When trigonal Rb3CdNp2O9 [P3m1] is calculated with r2SCAN+U, the energy above hull is 54 meV/atom and the density is 6.91 g/cm³.
When orthorhombic EuB4O7 [Pmn2_1] (at T = 600 K) is calculated with r2SCAN meta-GGA, the lattice thermal conductivity (a) is 5.7 W/(m K), the lattice thermal conductivity (b) is 7.4 W/(m K) and the lattice thermal conductivity (c) is 7.2 W/(m K).
We ran r2SCAN with HSE06 band edges on Li at the Zn position (Li_{Zn}) in trigonal Sr2Zn2O2SeS [P3m1] (1c position, (x, y, z) = (2/3, 1/3, 0.26)) (remark: further charges may be stable) and found that its unpaired electrons (charge 0) is 1 and its unpaired electrons (charge -1) is 0.00.
We ran Eliashberg theory (on r2SCAN's linear response, with PBEsol's spin-orbit correction) on orthorhombic ZrSn2 [Fddd] and found that its Sommerfeld coefficient γ in r2SCAN, with any correction for spin-orbit coupling is 2.94 mJ/(mol K²), its superconducting temperature by anisotropic Eliashberg theory in r2SCAN, with any correction for spin-orbit coupling is 0.0 K, its electron-phonon coupling λ is 0.29, its superconducting temperature by isotropic Eliashberg theory is 0.0 K, its product of λ and the phonons' mean square energy in r2SCAN, with any correction for spin-orbit coupling is 74 meV² and its logarithmic mean energy of the phonons that couple in r2SCAN, with any correction for spin-orbit coupling is 14.0 meV.
When orthorhombic Zn2CoBr6 [Ibam] is calculated with r2SCAN+U+rVV10, the energy above hull is 38 meV/atom and the density is 4.09 g/cm³.
We ran r2SCAN meta-GGA on tetragonal CuZnAl4 [I4_1/amd] and found that its nearest neighbours (Cu–Al) is 2.49 Å and its nearest neighbours (Zn–Al) is 2.55 Å.
When rhombohedral Ge3AsO4F3 [R3] (at 8 GPa) is calculated with mBEEF, the calculated smallest direct gap is 3.946 eV.
When orthorhombic Ac4N2S3 [Pnnm] is calculated with r2SCAN+rVV10, the energy above hull is 0.0 meV/atom, the cohesive energy is 5.94 eV/atom, the density is 7.39 g/cm³ and the formation energy with spin-orbit coupling is -2.141 eV/atom.
We ran r2SCAN meta-GGA on tetragonal CrNiPt14 [P4/mmm] and found that its mean Bader charge (Cr) is 1.22 e, its mean Bader charge (Ni) is 0.58 e and its mean Bader charge (Pt) is -0.13 e.
When tetragonal Sr4Al6CrO16 [I-4m2] is calculated with r2SCAN meta-GGA, the quadrupole coupling size (Cr) is 4.45 MHz and the highest NQR line (Cr) is 2.23 MHz.
When orthorhombic CoSbSe [Pmn2_1] is calculated with r2SCAN+rVV10, the volume is 18.3 Å³/atom.
We ran r2SCAN meta-GGA on Zr2VS4 [C2/m] and found that its largest spin moment within a sphere is 2.04 μB.